Crystal & Space group & Theory & Remark & Result \\
\hline
IrAlO4 & I4_1md, No. 109 & r²SCAN+D3(BJ)-ATM+SOC & - & cell volume V (Z = 4) 232.9 Å³ \\
LiZr3N4 & I4/mmm, No. 139 & DFT (r2SCAN) & - & cell volume V (16 atoms) 184.6 Å³; volume per atom 11.54 Å³ \\
KNa2IrCl6 & R3, No. 146 & r²SCAN+rVV10 & - & cell volume V (hexagonal axes) 745.8 Å³; number of atoms in the cell 30 \\
SrCaYRuO6 & Pc & DFT (r2SCAN) & - & cell volume V (Z = 2) 264.4 Å³ \\
YRuIrSi2 & I-4m2, No. 119 & r²SCAN+SOC & - & cell volume V 164.3 Å³; number of formula units Z 2; volume per atom 16.43 Å³ \\
Y3GaAl3 & Imm2, No. 44 & DFT (r2SCAN) & - & cell volume V (Z = 2) 320.9 Å³ \\
Ga2Sb2S3Te3 & R-3m & HSE06+D3(BJ) & - & cell volume V (hexagonal axes) 699.1 Å³; number of atoms in the cell 30 \\
RbIn2ClBr2 & I4/mmm, No. 139 & DFT (LDA) & - & cell volume V 387.5 Å³; number of formula units Z 2; volume per atom 32.30 Å³ \\
Sn3Si & P-4m2, No. 115 & PET-OMAD-S (machine-learned potential) & - & cell volume V 122.6 Å³; number of formula units Z 1 \\
BiSbSe3 & R3m, No. 160 & DFT (LDA) & - & cell volume V (hexagonal axes) 393.7 Å³; number of formula units Z 3 \\
Cs2CaI2Cl2 & I4/mmm, No. 139 & PET-MAD-S 1.6 (machine-learned potential) & - & cell volume V (14 atoms) 651.1 Å³; volume per atom 46.51 Å³ \\
Pd5Al & P4/mmm, No. 123 & EAM (force field) & doubtful: it relaxed to a cell whose proportions differ from the given one's by over 8% & cell volume V (6 atoms) 90.20 Å³ \\
Ti3NbMn4 & Fmmm, No. 69 & r²SCAN+rVV10 & - & cell volume V (Z = 8) 844.1 Å³; volume per atom 13.19 Å³ \\
manganese carbodiimide & F222, No. 22 & DFT (r2SCAN) & - & cell volume V (16 atoms) 220.6 Å³ \\
Sr2Hf2SiCl5 & Immm, No. 71 & DFT-PBEsol & - & cell volume V (Z = 2) 470.2 Å³; volume per atom 23.51 Å³ \\
stannic oxide & P2_13, No. 198 & CHGNet 0.3.0 (machine-learned potential) & - & cell volume V 496.5 Å³; number of atoms in the cell 24 \\
YV2Sn2 & I4/mmm & DFT (r2SCAN) & - & cell volume V 208.0 Å³; number of formula units Z 2; volume per atom 20.80 Å³ \\
K8Li8Pb7VF48 & P312 & PBE0 & - & cell volume V (72 atoms) 1190 Å³ \\
KPd2F5 & Pnma, No. 62 & DFT (r2SCAN) & - & cell volume V 486.1 Å³; number of formula units Z 4 \\
MgCu2Zn3Si2 & P3m1 & DFT-PBEsol & - & cell volume V 119.1 Å³; number of formula units Z 1 \\
Mg3HgS2Se2 & R3m, No. 160 & DFT (LDA) & - & cell volume V (hexagonal axes, 24 atoms) 580.5 Å³ \\
chalcopyrite ZnSiP2 & I-42d & PBE0 & - & cell volume V (Z = 4) 304.8 Å³ \\
KNaTaNbO6 & Pmmm & DFT (r2SCAN) & - & cell volume V 125.3 Å³; number of atoms in the cell 10; volume per atom 12.53 Å³ \\
Tl3LaEr2Te6 & C2/m, No. 12 & r²SCAN+rVV10 & - & cell volume V (24 atoms) 833.8 Å³ \\